crystal & symmetry & case & functional & remark & result \\
\hline
Sr2RuNbO6 & I4/m & - & PBEsol+DMFT at 600 K & - & magnetic-ion PDOS normalized to the total DOS at the poorer DMFT gap edge (0 when the gap is absent or determined by a wide band) 0.00 % \\
YCuSe2 & P2/m & Mg on Cu's site & r²SCAN with HSE06 band edges & further charges may be stable & trap level E_t − E_v (+/0) 1.58 eV; trap depth E_c − E_t (+/0) 0.02 eV \\
CaAu5/GaAs(100) Schottky junction & - & - & r²SCAN with HSE06 band edges & this method failed its lab check & barrier height Φ_Bn 0.51 eV; barrier height Φ_Bp 0.72 eV \\
AuCu3-type ScIn3 & - & - & DFT-r2SCAN & without LO-TO splitting & highest phonon wavenumber at q = 0 (without LO–TO splitting) 191 1/cm \\
Ag2MnF8 & P-3m1 & - & r²SCAN+U & - & magnetic moment per atom 0.00 μB per atom \\
C30H30O6S2 & C2 & - & r²SCAN+rVV10 & - & EFG tensor eigenvalue V_zz for S -19.2 ×10²¹ V/m²; η_Q(S) 0.20; S quadrupolar coupling constant C_Q (absolute value) 32.2 MHz; highest nuclear quadrupole resonance frequency of sulfur 16.2 MHz \\
ScHf2Zr7 & Immm & - & DFT-r2SCAN & - & bare plasma frequency ω_pl 2.98 eV; root mean square (RMS) electron velocity on the Fermi surface 2.92 ×10⁵ m/s; λ × ρ_0 17.8 ×10⁻¹⁶ Ω m²; smallest principal plasma frequency 2.54 eV; largest intraband plasma frequency 3.22 eV; electrical resistivity times electron mean free path (ρ·λ) for transport along the best axis 14.5 ×10⁻¹⁶ Ω m² \\
LiSeH & Ama2 & - & DFT-r2SCAN & - & volume per atom 18.4 Å³/atom \\
NaCePuCl6 & P4_2nm & - & r²SCAN+U & - & Ce-projected spin moment magnitude from a calculation with spin-orbit coupling 1.21 Bohr magnetons; Pu-projected spin moment magnitude from a calculation with spin-orbit coupling 5.15 Bohr magnetons; total spin mag. moment incl. SO coupling 6.85 μB per formula unit \\
Ru2Rh & Cmcm & - & DFT-r2SCAN & - & DOS at E_F 0.83 per eV per atom \\
Sc2GeO5 & Cmc2_1 & same cell size and shape as Sc2SiO5 & DFT-HSE06 & - & lowest Γ-point phonon frequency excluding acoustic modes (imaginary reported as negative) 75.12 1/cm \\
NaAgSnBr6 & P312 & - & r²SCAN+rVV10 & - & shortest Sn–Br distance 2.63 Å; shortest Ag–Br distance 2.82 Å; shortest Na–Br distance 2.97 Å \\
Mo2CrPtN & P4/mmm & - & DFT-r2SCAN & metallic, and in good metals electrons carry most of the heat & B/G 1.93; longitudinal wave speed c_L 6.05 km/s; shear wave velocity 3.35 km/s; average sound velocity 3.73 km/s; Debye temperature 470 K; minimum phonon thermal conductivity 1.3 W m⁻¹ K⁻¹ \\
Ba4YBi2TaO12 & P2/m & - & DFT-r2SCAN & - & energy relative to the most stable decomposition products 12 meV per atom \\
Sc2C & P-3m1 & - & DFT-r2SCAN & - & F_vib(50 K) 56 meV per atom; F_vib(100 K) 55 meV per atom; F_vib(200 K) 45 meV per atom; F_vib(298 K) 28 meV per atom; F_vib(600 K) -64 meV per atom; F_vib(1000 K) -242 meV per atom \\
Au8Ga2Ge & C2/m & - & DFT-r2SCAN & - & density of states at the Fermi level with spin-orbit coupling 0.29 per eV per atom \\